{"formula": "Zr4SiSb7", "sg": "Pm", "xc": "r²SCAN", "formation energy [eV/atom]": -0.63}
{"formula": "Nb2VReS8", "sg": "Imm2", "xc": "r²SCAN+D3(BJ)", "formation energy [eV/atom]": -1.10}
{"formula": "strontium molybdate", "sg": "Cmcm", "case": "p-type conduction", "xc": "r²SCAN+SOC", "Seebeck coefficient at 900 K (doping 1e+18 per cm³) [μV/K]": 871, "Seebeck coefficient at 900 K (doping 1e+19 per cm³) [μV/K]": 672, "Seebeck coefficient at 900 K (doping 1e+20 per cm³) [μV/K]": 474, "Seebeck coefficient at 900 K (doping 1e+21 per cm³) [μV/K]": 279}
{"formula": "alpha2-Au3Zn", "xc": "RPBE", "adsorption energy of H by RPBE [eV]": 0.24, "adsorption energy of OH by RPBE [eV]": 0.53, "adsorption energy of H less that of OH by RPBE [eV]": -0.30}
{"formula": "monoclinic hafnium oxide", "case": "scandium–scandium defect pair (Sc_Hf–Sc_Hf)", "xc": "HSE", "binding energy (positive if they attract) (Fermi level at mid-gap) [eV]": -0.18, "binding energy (positive if they attract) (Fermi level at the conduction band's bottom) [eV]": -0.18, "binding energy (positive if they attract) (between neutral defects) [eV]": 1.21}
{"formula": "CoFe2V3(PO4)6", "sg": "P1", "xc": "r²SCAN+U", "elastic constant (C45) [GPa]": -12.4, "elastic constant (C46) [GPa]": -1.4, "elastic constant (C56) [GPa]": 6.0}
{"formula": "lacunar spinel AlMo4S8", "sg": "F-43m", "xc": "r²SCAN", "energy above hull [meV/atom]": 0.0, "cohesive energy [eV/atom]": 4.83, "density [g/cm³]": 4.73}
{"formula": "La2CuAu3Al4", "sg": "P-4m2", "xc": "r²SCAN", "elastic constant (C11) [GPa]": 168, "elastic constant (C12) [GPa]": 52.0, "elastic constant (C13) [GPa]": 82.5, "elastic constant (C33) [GPa]": 141, "elastic constant (C44) [GPa]": 38.5, "elastic constant (C66) [GPa]": 31.4}
{"formula": "2H-copper indium oxide", "sg": "P6_3/mmc", "case": "substitutional chromium on the copper site (Cr_Cu)", "xc": "r²SCAN with HSE06 band edges", "zero phonon line (hole capture at charge 0) [eV]": 1.20, "relaxation energy (hole capture at charge 0) [eV]": 0.26, "mean phonon energy (hole capture at charge 0) [meV]": 70, "lower bound on the Huang Rhys factor (hole capture at charge 0)": 3.8, "classical barrier to nonradiative capture (hole capture at charge 0) [eV]": 0.84, "emission peak if radiative (hole capture at charge 0) [eV]": 0.94}
{"formula": "Zn2Cd2S2SeTe", "sg": "Ama2", "xc": "GGA-PBEsol", "formation energy [eV/atom]": -0.56}
{"formula": "ZrP2O6H2", "sg": "P-3m1", "case": "-1.6% biaxial strain in the (0001) plane", "xc": "rev-vdW-DF2", "remark": "doubtful", "mean electron effective mass [m_e]": 1.14}
{"formula": "CaSiN", "sg": "P-3m1", "xc": "HSE", "theoretical band gap [eV]": 0.33}
{"formula": "matlockite-type BaClF", "sg": "P4/nmm", "case": "at 300 K", "xc": "r²SCAN", "frequency below which heat is carried in 100 nm grains (50%) [cm-1]": 62, "frequency below which heat is carried in 100 nm grains (90%) [cm-1]": 157}
{"formula": "ordered In1.75Ga0.25O3", "sg": "C2/c", "case": "hydrogen interstitial defect (H_i)", "xc": "HSE", "transition level above valence band (+1/0) [eV]": 2.63, "transition level below conduction band (+1/0) [eV]": 0.02}
{"formula": "CaVF6", "sg": "P-1", "xc": "HSE", "electronic permittivity": 2.16, "refractive index": 1.47, "birefringence": 0.013, "reflectance below the gap": 0.036, "electronic polarisability [Å³ per formula unit]": 8.01}
{"formula": "CaAu6Zn2", "sg": "P6/mmm", "xc": "r²SCAN", "elastic constant (C11) [GPa]": 135, "elastic constant (C12) [GPa]": 84.1, "elastic constant (C13) [GPa]": 67.4, "elastic constant (C33) [GPa]": 150, "elastic constant (C44) [GPa]": 17.4}
{"formula": "Ti2NbFe", "sg": "P4/mmm", "xc": "r²SCAN", "wavelength (dip in reflectance) [nm]": 460, "reflectance (dip in reflectance) [%]": 53}
{"formula": "Rh5IrIn6", "sg": "P2/m", "xc": "r²SCAN", "formation energy [eV/atom]": -0.46}
{"formula": "Sc2Te3", "sg": "C2/m", "xc": "r²SCAN and r²SCAN+rVV10", "static dielectric constant": 24.6}
{"formula": "Ba3BiFe2O8", "sg": "P-3m1", "xc": "r²SCAN+U", "distance to the next valence band of its spin [eV]": 0.00}
{"formula": "ordered BeSe0.5S0.5", "sg": "R3m", "xc": "r²SCAN", "density [g/cm³]": 3.39, "energy above competing phases [meV/atom]": 19, "cohesive energy [eV/atom]": 4.33}
{"formula": "Ag2CaPbCl6", "sg": "R3", "xc": "PBEsol+D3(BJ)", "theoretical band gap [eV]": 2.72}
{"formula": "lithium tetraborate", "sg": "I4_1cd", "lab value": "optical gap = 7.3 eV (absorption edge)", "xc": "r²SCAN0", "theoretical least direct gap [eV]": 8.99}
{"formula": "orthorhombic Y2W3O12", "sg": "Pbcn", "case": "(010) surface, ending in 2 O over 2 O, W and 2 W, from the bulk band edges", "xc": "r²SCAN", "surface ionization energy [eV]": 9.99}
{"formula": "Ca3Mg2Al7", "sg": "R-3m", "xc": "r²SCAN", "states at the Fermi level [per eV per atom]": 0.39}
{"formula": "CoPtS4", "sg": "C2/m", "xc": "r²SCAN+rVV10", "unscreened plasma energy of free electrons [eV]": 3.38, "least unscreened plasma energy over polarisations [eV]": 2.51, "lowest plasmon [eV]": 22.54, "sunlight absorbed by an opaque piece [%]": 53, "daylight through a 10 nm film [%]": 26, "width of hyperbolic range [eV]": 0.00}
{"formula": "TlTmS2", "sg": "R-3m", "case": "(0001) slab, top layer a half layer of Tl, then S", "xc": "r²SCAN+rVV10", "outer atoms move out from slab middle (Tl) [Å]": -0.38}
{"formula": "Ra2InO3Br", "sg": "P4/nmm", "xc": "r²SCAN+SOC", "valence spin splitting [meV]": 0.00, "valence spin splitting coefficient α [eV Å]": 0.00, "conduction spin splitting [meV]": 0.00, "conduction spin splitting coefficient α [eV Å]": 0.00}
{"formula": "orthorhombic-I ZrO2", "sg": "Pbca", "case": "electrons", "xc": "r²SCAN+SOC", "Seebeck coefficient at 900 K (doping 1e+18 per cm³) [μV/K]": -774, "Seebeck coefficient at 900 K (doping 1e+19 per cm³) [μV/K]": -576, "Seebeck coefficient at 900 K (doping 1e+20 per cm³) [μV/K]": -378, "Seebeck coefficient at 900 K (doping 1e+21 per cm³) [μV/K]": -184}
{"formula": "Ag2As", "sg": "P4/nmm", "xc": "rev-vdW-DF2", "remark": "doubtful: it includes the strain energy of another functional's geometry", "formation energy [eV/atom]": 0.14}
{"formula": "SrCuTeO5", "sg": "C2/c", "xc": "r²SCAN+U", "volume [Å³/atom]": 13.1}
{"formula": "La2RuZn6", "sg": "C2/m", "xc": "r²SCAN", "field gradient Vzz (La) [×10²¹ V/m²]": -8.17, "field gradient's asymmetry (La)": 0.66, "quadrupole coupling size (La) [MHz]": 40.7, "highest NQR line (La) [MHz]": 8.32, "field gradient Vzz (Ru) [×10²¹ V/m²]": 5.58, "field gradient's asymmetry (Ru)": 0.11}